crystal; space group; method; result; experimental value
magnesia; -; r2SCAN; "energy above the ground-state hull 0.0 meV/atom; crystal binding energy relative to isolated atoms 5.25 eV atom⁻¹; density ρ 3.60 g/cm^3"; cohesive energy = 1000 kJ/mol (not a direct heat of vaporisation), density = 3.58 g/cm³ (magnesia)
Ag12Ga3Sn; P4/mmm, No. 123; r2SCAN; "L* 94; CIE a* -4; b* value 21; chroma (C*ab) 22"; -